DFT results

Within MACE-MPA-0 (machine-learned potential), MgBi2O6 (magnesium bismuth oxide) [P-31m] is found to have a bulk modulus of 100 GPa. the Zr-Pb-Sn compound Zr5Pb3Sn [P63/mcm] was studied in r²SCAN, where its bulk modulus equals 104 GPa.